First-principles data

Q: What does r2SCAN with the coupling to phonons give for CoNi4Zn2Si8 (space group I4/m) (spin-orbit: if heavy)?
A: The Sommerfeld coefficient γ in r2SCAN, with any correction for spin-orbit coupling is 15.67 mJ/(mol K²).

Q: What does r2SCAN with the coupling to phonons give for Zr₃Zn (space group P4/nmm) (spin-orbit: if heavy)?
A: The Sommerfeld coefficient γ in r2SCAN, with any correction for spin-orbit coupling is 16.16 mJ/(mol K²).

Q: What does r2SCAN with the coupling to phonons give for NiPdGe (space group P6̄2m) (spin-orbit: if heavy)?
A: The Sommerfeld coefficient γ in r2SCAN, with any correction for spin-orbit coupling is 2.25 mJ/(mol K²).

Q: What does r2SCAN with the coupling to phonons give for TcRuSi (space group Pnma) (spin-orbit: if heavy)?
A: The Sommerfeld coefficient γ in r2SCAN, with any correction for spin-orbit coupling is 11.44 mJ/(mol K²).

Task: estimate the r2SCAN with the coupling to phonons result for Tc₅Si₃ (space group P4/mmm).
Answer: Sommerfeld coefficient γ in r2SCAN, with any correction for spin-orbit coupling 11.94 mJ/(mol K²)

Task: estimate the Eliashberg theory (on r2SCAN's linear response, with PBEsol's spin-orbit correction) result for HfPd₅Ge (space group P4/mmm).
Answer: Sommerfeld coefficient γ in r2SCAN, with any correction for spin-orbit coupling 3.32 mJ/(mol K²), superconducting temperature by anisotropic Eliashberg theory in r2SCAN, with any correction for spin-orbit coupling 0.0 K, electron-phonon coupling λ 0.14, superconducting temperature by isotropic Eliashberg theory in r2SCAN, with any correction for spin-orbit coupling 0.0 K, product of λ and the phonons' mean square energy in r2SCAN, with any correction for spin-orbit coupling 41 meV² and logarithmic mean energy of the phonons that couple 14.3 meV

Task: estimate the r2SCAN with the coupling to phonons result for L12 Cu3Ag (space group Pm-3m).
Answer: Sommerfeld coefficient γ in r2SCAN, with any correction for spin-orbit coupling 3.03 mJ/(mol K²)

Q: What does r2SCAN with the coupling to phonons give for Y₄Se₃S (space group P4/mmm) (spin-orbit: if heavy)?
A: The Sommerfeld coefficient γ in r2SCAN, with any correction for spin-orbit coupling is 17.60 mJ/(mol K²).

Task: estimate the r2SCAN with the coupling to phonons result for LiRu₂Si (space group Fm3̄m).
Answer: Sommerfeld coefficient γ in r2SCAN, with any correction for spin-orbit coupling 14.74 mJ/(mol K²)

Q: What does r2SCAN with the coupling to phonons give for Nb₂MoSe (space group P4/nmm) (spin-orbit: if heavy)?
A: The Sommerfeld coefficient γ in r2SCAN, with any correction for spin-orbit coupling is 13.46 mJ/(mol K²).

Q: What does Eliashberg theory (on r2SCAN's linear response, with PBEsol's spin-orbit correction) give for HfAl₄C₄ (space group P3̄m1)?
A: The Sommerfeld coefficient γ in r2SCAN, with any correction for spin-orbit coupling is 2.32 mJ/(mol K²), the superconducting temperature by anisotropic Eliashberg theory in r2SCAN, with any correction for spin-orbit coupling is 0.1 K, the electron-phonon coupling λ is 0.26, the superconducting temperature by isotropic Eliashberg theory in r2SCAN, with any correction for spin-orbit coupling is 0.0 K, the product of λ and the phonons' mean square energy in r2SCAN, with any correction for spin-orbit coupling is 585 meV² and the logarithmic mean energy of the phonons that couple is 33.3 meV.

Task: estimate the r2SCAN with the coupling to phonons result for Zr3InN (space group Cmcm).
Answer: Sommerfeld coefficient γ in r2SCAN, with any correction for spin-orbit coupling 7.32 mJ/(mol K²)

Task: estimate the r2SCAN with the coupling to phonons result for In₂GaS₄ (space group Fd3̄m) (spin-orbit: if heavy).
Answer: Sommerfeld coefficient γ in r2SCAN, with any correction for spin-orbit coupling 7.32 mJ/(mol K²)